compound; space group; case; theory; remark; energy of formation [eV]
ordered Si0.5Ge0.5; Pmm2, #25; Va_Si^0 (site 4 of 5), 64-atom cell, Ge-rich growth conditions; PET-OMAD-S (machine-learned potential); doubtful: a label or description may not fit the structure that was computed; 2.57
ordered GaAs0.75Sb0.25; I-42m, #121; Ga_As^0 (site 1 of 2), 40-atom supercell, referenced to the pure elements; MACE-MPA-0 (machine-learned potential); -; 1.16